## Sn2Ba6NF in Fm-3m, No. 225
r2SCAN+rVV10 results
λ_dip (reflectance): 390 nm
reflectivity at the bottom of the spectral dip: 33 %

## InYCa in P3m1, No. 156
DFT (r2SCAN) results
λ_dip (reflectance): 410 nm
reflectivity at the bottom of the spectral dip: 38 %

## Pt2La3 in R-3m, No. 166
r2SCAN+rVV10 results
λ_dip (reflectance): 400 nm
reflectivity at the bottom of the spectral dip: 17 %

## Sc4BBi2 in I4/mmm, No. 139
DFT (r2SCAN) results
λ_dip (reflectance): 540 nm
reflectivity at the bottom of the spectral dip: 39 %

## InPt in P6_3/mmc, No. 194
DFT (r2SCAN) results
λ_dip (reflectance): 470 nm
reflectivity at the bottom of the spectral dip: 47 %

## BiZn2Sc5 in I4/mcm, No. 140
DFT (r2SCAN) results
λ_dip (reflectance): 430 nm
reflectivity at the bottom of the spectral dip: 36 %

## ZnSr2As in Amm2, No. 38
r2SCAN+rVV10 results
λ_dip (reflectance): 420 nm
reflectivity at the bottom of the spectral dip: 31 %

## MnMgY2C in P4/mmm, No. 123
DFT (r2SCAN) results
λ_dip (reflectance): 630 nm
reflectivity at the bottom of the spectral dip: 41 %

## In2Pd2Ba in I4/mmm, No. 139
DFT (r2SCAN) results
λ_dip (reflectance): 460 nm
reflectivity at the bottom of the spectral dip: 27 %

## Al12NiY4 in Im-3m, No. 229
DFT (r2SCAN) results
λ_dip (reflectance): 400 nm
reflectivity at the bottom of the spectral dip: 56 %

## Sc3RuCu2 in P4/mmm
DFT (r2SCAN) results
λ_dip (reflectance): 410 nm
reflectivity at the bottom of the spectral dip: 33 %

## Ga2La6N in C2/m, No. 12
DFT (r2SCAN) results
λ_dip (reflectance): 600 nm
reflectivity at the bottom of the spectral dip: 55 %